Computed values

According to r2SCAN+U, Ga2FeGeO6 (C2/c) has a magnetic moment of 0.00 μB/formula unit.

According to r2SCAN+rVV10, Ru3Hf2LuSi3 (Amm2) has a total spin moment per formula unit of 0.00 μB.